- SrMgCr(PO4)2 (P-1): r2SCAN+U and HSE06 clamped-ion dielectric permittivity ε(∞) 2.85, ionic permittivity 6.52, refr. index 1.69, refractive index anisotropy (Δn) 0.033, sub-bandgap reflectance 0.065, αel 14.0 Å³ per formula unit